Q: What does DFT-r2SCAN give for BaMg2(AsO4)2 (R-3)?
A: The electron density of states mass is 0.45 m_e, the effective density of conduction states at 300 K is 7.7e+18 per cm³, the distance to the next conduction band is 1.66 eV, the hole mass is 3.2 m_e, the hole density of states mass is 5.1 m_e and the effective density of valence states at 300 K is 2.9e+20 per cm³.

Task: estimate the r2SCAN+U result for Ca2VO4 (P21/c).
Answer: electron density of states mass 7.4 m_e, effective density of conduction states at 300 K 5.1e+20 per cm³, distance to the next conduction band of its spin 0.03 eV, hole mass 15 m_e, hole density of states mass 16 m_e and effective density of valence states at 300 K 1.6e+21 per cm³

Task: estimate the DFT-r2SCAN result for Sn(SO4)2 (stannic sulfate) (P21/c).
Answer: electron density of states mass 0.65 m_e, effective density of conduction states at 300 K 1.3e+19 per cm³, distance to the next conduction band 0.72 eV, hole mass 23 m_e, hole density of states mass 17 m_e and effective density of valence states at 300 K 1.8e+21 per cm³

Q: What does DFT-r2SCAN give for NaO3 (Imm2)?
A: The electron density of states mass is 9.9 m_e, the effective density of conduction states at 300 K is 7.8e+20 per cm³, the distance to the next conduction band of its spin is 3.93 eV, the hole mass is 21 m_e, the hole density of states mass is 25 m_e and the effective density of valence states at 300 K is 3.2e+21 per cm³.

Q: What does DFT-r2SCAN give for Ba2(OH)2BrCl (P3m1)?
A: The electron density of states mass is 0.42 m_e, the effective density of conduction states at 300 K is 6.9e+18 per cm³, the distance to the next conduction band is 0.62 eV, the hole mass is 7.9 m_e, the hole density of states mass is 11 m_e and the effective density of valence states at 300 K is 9.1e+20 per cm³.

Task: estimate the DFT-r2SCAN result for RbGdW2O8 (C2/c).
Answer: electron density of states mass 6.3 m_e, effective density of conduction states at 300 K 4e+20 per cm³, distance to the next conduction band of its spin 0.10 eV, hole mass 6.0 m_e, hole density of states mass 11 m_e and effective density of valence states at 300 K 8.9e+20 per cm³

Q: What does r2SCAN+rVV10 give for K2Cr2AsSe6 (C2/m)?
A: The electron density of states mass is 2.6 m_e, the effective density of conduction states at 300 K is 1e+20 per cm³, the distance to the next conduction band of its spin is 1.01 eV, the distance to the conduction bottom of the other spin is 1.75 eV, the hole mass is 0.99 m_e and the hole density of states mass is 2.4 m_e.

Task: estimate the r2SCAN+rVV10 result for CrPS4 (P-1).
Answer: electron density of states mass 3.3 m_e, effective density of conduction states at 300 K 1.5e+20 per cm³, distance to the next conduction band of its spin 0.29 eV, hole mass 2.2 m_e, hole density of states mass 4.6 m_e and effective density of valence states at 300 K 2.5e+20 per cm³

Q: What does DFT-r2SCAN give for Cu4GeS4 (P21/c)?
A: The electron density of states mass is 0.17 m_e, the effective density of conduction states at 300 K is 1.8e+18 per cm³, the distance to the next conduction band is 0.58 eV, the hole mass is 0.99 m_e, the hole density of states mass is 1.2 m_e and the effective density of valence states at 300 K is 3.2e+19 per cm³.

Q: What does DFT-r2SCAN give for SrSbO2Br (Cmcm)?
A: The electron density of states mass is 1.1 m_e, the effective density of conduction states at 300 K is 2.8e+19 per cm³, the distance to the next conduction band is 0.67 eV, the hole mass is 2.3 m_e, the hole density of states mass is 5.1 m_e and the effective density of valence states at 300 K is 2.9e+20 per cm³.

Task: estimate the DFT-r2SCAN result for Li4BiCuO6 (C2).
Answer: electron density of states mass 17 m_e, effective density of conduction states at 300 K 1.8e+21 per cm³, distance to the next conduction band of its spin 0.02 eV, hole mass 7.1 m_e, hole density of states mass 14 m_e and effective density of valence states at 300 K 1.3e+21 per cm³

Task: estimate the DFT-r2SCAN result for α-beryllium dihydride.
Answer: electron density of states mass 0.79 m_e, effective density of conduction states at 300 K 1.7e+19 per cm³, distance to the next conduction band 0.78 eV, hole mass 1.3 m_e, hole density of states mass 2.2 m_e and effective density of valence states at 300 K 8.3e+19 per cm³